Calculated properties

r2SCAN meta-GGA gives Ir5Y2B4 (Fmmm, No. 69) an ε″ (interband, 0.5 eV) of 20, an ε″ (interband, 0.75 eV) of 7.7, an ε″ (interband, 1 eV) of 13, an ε″ (interband, 1.25 eV) of 23, an ε″ (interband, 1.5 eV) of 26 and an ε″ (interband, 2 eV) of 21.